Calculated properties

## KGdPdO3 [C2/m], elements: metals
r2SCAN results
energy of the cheapest swap of two unlike atoms: 1.01 eV

## K2SrNpF8 [Pmmm]
r2SCAN results
hole mass (along a): 9.9 m_e

## La4Y4Sc [I4/mmm]
r2SCAN results
density: 5.11 g/cm³

## Cs4IrH6 [R-3c]
r2SCAN+rVV10 results
electrons per atom (filled shells, Cs 5p): 6.0
band centre from the Fermi level (filled shells, Cs 5p): -10.82 eV
electrons per atom (filled shells, Ir 5d): 8.2
band centre from the Fermi level (filled shells, Ir 5d): -3.12 eV
electrons per atom (filled shells, H 1s): 1.4
band centre from the Fermi level (filled shells, H 1s): -4.37 eV

## ordered GeTe0.2Se0.8 [C2/m], n-type conduction
HSE06 + spin-orbit coupling results
Seebeck coefficient at 300 K (doping 1e+18 per cm³): -388 μV/K
Seebeck coefficient at 300 K (doping 1e+19 per cm³): -220 μV/K
Seebeck coefficient at 300 K (doping 1e+20 per cm³): -104 μV/K
Seebeck coefficient at 300 K (doping 1e+21 per cm³): -54 μV/K

## BaSb2F12 [P-1]
derived from diffusion Monte Carlo on cohesion (with LDA's fixed nodes) and from the RPA on formation and cohesion (on r2SCAN's orbitals) results
shortfall of the RPA's cohesive energy: 0.24 eV per atom

## ScZrSb [I4/mmm]
r2SCAN results
energy of formation: -0.84 eV per atom

## KZn4P3 [R-3m], hole transport
r2SCAN + spin-orbit coupling results
remark: The undoped crystal's own electrons and holes change the coefficient by 10 μV/K or more up to 10¹⁸ per cm³ at 600 K and up to 10¹⁹ at 900 K, and the second set's often at heavier doping and lower temperature too. Those values, of which some even have their sign reversed, hang on the gap, and on giving electrons and holes the same relaxation time. r2SCAN usually makes a gap too narrow. HSE06 gives these bands a gap of 1.17 eV
Seebeck coefficient at 900 K (doping 1e+18 per cm³): -75 μV/K
Seebeck coefficient at 900 K (doping 1e+19 per cm³): 351 μV/K
Seebeck coefficient at 900 K (doping 1e+20 per cm³): 241 μV/K
Seebeck coefficient at 900 K (doping 1e+21 per cm³): 80 μV/K

## film of tetragonal Ga2AsP(100) [zincblende (110)] on tetragonal ScVO4(101)
r2SCAN+rVV10 with HSE06 band edges results
valence offset (film less substrate): 2.94 eV
conduction offset (film less substrate): 0.57 eV

## Ti2V4Ge3C3 [C2/c]
r2SCAN results
plasma frequency: 3.32 eV
rms Fermi velocity: 3.04 ×10⁵ m/s
resistivity times mean free path: 15.2 ×10⁻¹⁶ Ω m²
lowest plasma frequency: 2.10 eV
highest plasma frequency: 3.86 eV
resistivity times mean free path along best axis: 11.8 ×10⁻¹⁶ Ω m²

## Hf8Al3GaN4 [R-3m]
PBEsol results
energy of formation: -1.17 eV per atom

## NiCu3 [I4/mmm]
r2SCAN results
interband ε2 (0.5 eV): 20
interband ε2 (0.75 eV): 34
interband ε2 (1 eV): 36
interband ε2 (1.25 eV): 27
interband ε2 (1.5 eV): 23
interband ε2 (2 eV): 19

## LiTaRuSi [F-43m]
SG4 results
elastic constant C44: 140.4 GPa
Poisson's ratio (Hill average): 0.288
longitudinal speed of sound in a polycrystal: 5.860 km/s
transverse speed of sound in a polycrystal: 3.195 km/s
elastic Debye temperature: 446.6 K

## Mg3Ga2 [Immm]
r2SCAN results
states at the Fermi level: 0.29 per eV per atom

## Sc3AlO [Cmcm]
r2SCAN results
mean Bader charge (Sc): 1.23 e
mean Bader charge (Al): -2.12 e
mean Bader charge (O): -1.56 e

## La3Ru2In2 [Pnma]
r2SCAN results
electrons per atom (filled shells, La 5d): 2.2
band centre from the Fermi level (filled shells, La 5d): -1.97 eV
electrons per atom (filled shells, La 4f): 0.2
band centre from the Fermi level (filled shells, La 4f): -1.49 eV
electrons per atom (filled shells, Ru 4d): 7.4
band centre from the Fermi level (filled shells, Ru 4d): -1.84 eV